DFT results

When AlNaGe2O6 in P1 is calculated with r2SCAN, the total magnetic moment is 0.00 μB/formula unit.
When MnFe2PtNi8 intermetallic in P4mm is calculated with WC (remark: another spin order may be lower), the magnetic moment is 14.55 μB/formula unit.
We ran r2SCAN on the sodium lanthanum niobium oxide NaLaNb4O12 in I4/mmm and found that its total moment μ_tot is 0.00 μB per formula unit.
We ran MS-B86bl on MnPdNi4 intermetallic in P4mm (remark: another spin order may be lower) and found that its total spin moment is 6.97 μB per formula unit.